Calculated properties

[r2SCAN meta-GGA] ScFe3B4 in Cmcm: E_above_hull = 205 meV atom⁻¹, atomization energy per atom = 5.66 eV/atom, N(E_F) = 0.29 per eV per atom, Sommerfeld parameter γ from the bare DOS at E_F = 5.44 mJ/(mol K²), mass density = 5.93 g cm⁻³
[r2SCAN meta-GGA] AgGa8 in I4/mmm: E_above_hull = 131 meV atom⁻¹, atomization energy per atom = 2.71 eV/atom, N(E_F) = 0.36 per eV per atom, Sommerfeld parameter γ from the bare DOS at E_F = 7.56 mJ/(mol K²), mass density = 6.97 g cm⁻³